Computed values

Q: What does DFT-r2SCAN give for Po2Te in P-3m1?
A: The transport spin polarization (negative if minority spins dominate) is 0.00 %, the minimum plasma frequency over all directions is 7.10 eV, the maximum plasma frequency over all directions is 7.54 eV, the ρλ product is 12.6 10⁻¹⁶ Ω m², the (ρλ)_min (best transport axis) is 11.4 10⁻¹⁶ Ω m² and the ρ0λ along the worst transport axis is 13.2 10⁻¹⁶ Ω m².